Computed values

- BeCN2 (space group I-42d): r²SCAN ordinary refractive index 1.696, refractive index nc (E ∥ c) 2.185
- Na5Dy4Si4O16F (space group I-4): r²SCAN ordinary refractive index 1.718, refractive index nc (E ∥ c) 1.732
- CuAu-ordered GaAlN2 (space group P-4m2): r²SCAN ordinary refractive index 2.194, refractive index nc (E ∥ c) 2.188
- NaY(BH4)4 (space group C222_1): r²SCAN refractive index for light polarized along the a axis 1.532, refractive index for light polarized along the b axis 1.523, refractive index nc (E ∥ c) 1.524
- BiScS3 (space group R3c): r²SCAN ordinary refractive index 3.073, refractive index nc (E ∥ c) 2.975
- ordered BeTe0.75Se0.25 (space group P-4m2): r²SCAN ordinary refractive index 2.568, refractive index nc (E ∥ c) 2.569
- 27H-SiC (space group P3m1): r²SCAN ordinary refractive index 2.558, refractive index nc (E ∥ c) 2.598; vs experiment: SiC (phase not stated): refractive index = 2.68 (at 496 nm, in the basal plane); SiC (α): refractive index = 2.691 (at 589 nm, along c, mean for alpha-type)
- GeO (space group Pca2_1): r²SCAN refractive index for light polarized along the a axis 2.265, refractive index for light polarized along the b axis 2.254, refractive index nc (E ∥ c) 2.274; vs experiment: GeO (amorphous): refractive index = 1.78
- AgGaSnSe4 (space group I-4): r2SCAN and r2SCAN+rVV10 ordinary refractive index 2.740, refractive index nc (E ∥ c) 2.788
- Zr4O5N2 (space group I4cm): r²SCAN ordinary refractive index 2.445, refractive index nc (E ∥ c) 2.443
- SrNiTeO6 (space group P312): r2SCAN and r2SCAN+U ordinary refractive index 2.342, refractive index nc (E ∥ c) 1.810
- GaPSe2S2 (space group P222): r²SCAN refractive index for light polarized along the a axis 2.187, refractive index for light polarized along the b axis 2.263, refractive index nc (E ∥ c) 2.095
- YBi3V4O16 (space group C222): r²SCAN refractive index for light polarized along the a axis 2.423, refractive index for light polarized along the b axis 2.133, refractive index nc (E ∥ c) 2.131
- WMo2S6 (space group P3m1): r²SCAN ordinary refractive index 3.709, refractive index nc (E ∥ c) 2.227
- CdBeTe2 (space group Cm): r²SCAN refractive index for light polarized along the b axis 2.682, index of refraction (polarization at polar angle 84° from z, azimuth 0° from x) 2.684, index of refraction (polarization at polar angle 6° from z, azimuth 180° from x) 2.766
- SrWN3 (space group P1): r²SCAN index of refraction (polarization at polar angle 55° from z, azimuth −96° from x) 2.338, index of refraction (polarization at polar angle 49° from z, azimuth 136° from x) 2.785, index of refraction (polarization at polar angle 60° from z, azimuth 17° from x) 2.909